{"formula": "Y₃In₃Al₂", "sg": "Cmcm, #63", "xc": "r²SCAN", "CIE 1976 lightness": 77, "a* value": 1, "b* value": 2, "chroma (C*_ab)": 2}
{"formula": "MgNi₂In₂", "sg": "P-3m1, #164", "xc": "r²SCAN", "CIE 1976 lightness": 73, "a* value": -5, "b* value": -4, "chroma (C*_ab)": 7}
{"formula": "CaRh₄Si₃", "sg": "P4/mmm, #123", "xc": "r²SCAN", "CIE 1976 lightness": 79, "a* value": -4, "b* value": 7, "chroma (C*_ab)": 8}
{"formula": "Sc₈O₃N₅", "sg": "R-3m, #166", "xc": "r²SCAN", "CIE 1976 lightness": 61, "a* value": 43, "b* value": 55, "chroma (C*_ab)": 70}
{"formula": "Y₂NiGe₆", "sg": "Amm2, #38", "xc": "r²SCAN", "CIE 1976 lightness": 81, "a* value": 0.00, "b* value": 2, "chroma (C*_ab)": 2}
{"formula": "Zr₆RuSb₂", "sg": "P-62m, #189", "xc": "r²SCAN", "CIE 1976 lightness": 77, "a* value": 0.00, "b* value": 4, "chroma (C*_ab)": 4}
{"formula": "Mg₄Au₅In", "sg": "P4/mmm, #123", "xc": "r²SCAN", "CIE 1976 lightness": 94, "a* value": 0.00, "b* value": 1, "chroma (C*_ab)": 1}
{"formula": "Y₅IrAu₄", "sg": "P4/mmm, #123", "xc": "r²SCAN", "CIE 1976 lightness": 68, "a* value": 5, "b* value": 8, "chroma (C*_ab)": 10}
{"formula": "Nb₃WMo", "sg": "C2/m, #12", "xc": "r²SCAN", "CIE 1976 lightness": 81, "a* value": 1, "b* value": 1, "chroma (C*_ab)": 1}
{"formula": "Ti₂IrIn", "sg": "P4/mmm, #123", "xc": "r²SCAN", "CIE 1976 lightness": 77, "a* value": 3, "b* value": 3, "chroma (C*_ab)": 4}
{"formula": "FrGaP", "sg": "Immm, #71", "xc": "r2SCAN+rVV10", "CIE 1976 lightness": 55, "a* value": 0.00, "b* value": -4, "chroma (C*_ab)": 4}
{"formula": "Sc₂NiAg", "sg": "P4/mmm, #123", "xc": "r²SCAN", "CIE 1976 lightness": 66, "a* value": 6, "b* value": -1, "chroma (C*_ab)": 6}
{"formula": "Ba₂RhAg", "sg": "P2₁/m, #11", "xc": "r²SCAN", "CIE 1976 lightness": 75, "a* value": 2, "b* value": -3, "chroma (C*_ab)": 3}
{"formula": "Ba₅Sr₂In₅", "sg": "R-3m, #166", "xc": "r²SCAN", "CIE 1976 lightness": 78, "a* value": 1, "b* value": 11, "chroma (C*_ab)": 11}
{"formula": "NbCoPd", "sg": "Cmcm, #63", "xc": "r²SCAN", "CIE 1976 lightness": 80, "a* value": -1, "b* value": 0.00, "chroma (C*_ab)": 1}
{"formula": "Hf₂Pt₉Zn", "sg": "P4/mmm, #123", "xc": "r²SCAN", "CIE 1976 lightness": 82, "a* value": -1, "b* value": 0.00, "chroma (C*_ab)": 1}